DFT results

At the r²SCAN+U level, SrCuMn2O6 (space group Cmmm, no. 65) shows a net moment per formula unit of 5.0 μB.
According to r²SCAN+rVV10, Zr2Co2BiSb (space group P-4m2, no. 115) has a net moment per formula unit of 0.00 μB.
At the r2SCAN meta-GGA level, Lu3O4Br (space group Cmcm) shows a net moment per formula unit of 0.00 μB.
According to r2SCAN meta-GGA, MnGe2 (space group Pmmm) has a net moment per formula unit of 0.00 μB.
According to r2SCAN meta-GGA, La2Ti3Si2O13 (space group P1) has a net moment per formula unit of 0.00 μB.
At the r²SCAN+rVV10 level, Sc5In2Bi2 (space group Cmce, no. 64) shows a net moment per formula unit of 0.82 μB.
According to r²SCAN+rVV10, BaMnPF (space group P4/nmm, no. 129) (remark: other calculations of this phase find no net moment) has a net moment per formula unit of 4.76 μB.
At the r²SCAN+U level, Ca8Mo15O28(AsO4) (space group C2, no. 5) (remark: the magnetic order is undecided) shows a net moment per formula unit of 3.00 μB.
At the DFT (PBEsol) level, Fe3S4 (space group P6_3/m, no. 176) (remark: another spin order may be lower) shows a net moment per formula unit of 3.70 μB.
According to r2SCAN meta-GGA, Nb4Ge3 (space group P6_3/mcm, no. 193) (remark: the magnetic order is undecided) has a net moment per formula unit of 0.1 μB.
According to r2SCAN meta-GGA, Y3NiSi3 (space group Imm2, no. 44) (remark: the magnetic order is undecided) has a net moment per formula unit of 0.79 μB.
According to r2SCAN meta-GGA, MoGeAs (space group C2/m, no. 12) has a net moment per formula unit of 0.00 μB.
According to r2SCAN meta-GGA, Zr3Co5Si (space group P-3m1, no. 164) has a net moment per formula unit of 0.00 μB.
At the r2SCAN meta-GGA level, CaSc3O3N (space group Pm-3m, no. 221) shows a net moment per formula unit of 0.00 μB.
At the r2SCAN meta-GGA level, TiMo4S8 (space group F-43m, no. 216) shows a net moment per formula unit of 0.00 μB.
According to r2SCAN meta-GGA, Sr2Rh2Sb (space group C2/c, no. 15) has a net moment per formula unit of 0.00 μB.
According to r2SCAN meta-GGA, Mg2SnO4 (space group Pnma) has a net moment per formula unit of 0.00 μB.
According to DFT (PBEsol), NbNi7 (space group Fm-3m) (remark: doubtful; another spin order may be lower) has a net moment per formula unit of 1.44 μB.
According to r²SCAN+rVV10, Cu2ZnSiSeS3 (space group Cm, no. 8) has a net moment per formula unit of 0.00 μB.
At the r2SCAN meta-GGA level, Al2AsS4 (space group P4/nnc, no. 126) shows a net moment per formula unit of 0.00 μB.
According to r2SCAN meta-GGA, YCoGa2 (space group Cmcm, no. 63) has a net moment per formula unit of 0.00 μB.
According to r²SCAN+U, CaTiF5 (space group C2/c, no. 15) has a net moment per formula unit of 1.00 μB.
According to DFT (PBEsol), CoNi3Cu4 (space group P-4m2) (remark: another spin order may be lower) has a net moment per formula unit of 2.74 μB.
At the r²SCAN-L level, NiGeF6 (space group R-3, no. 148) (remark: other calculations of this phase find no net moment) shows a net moment per formula unit of 2.0 μB.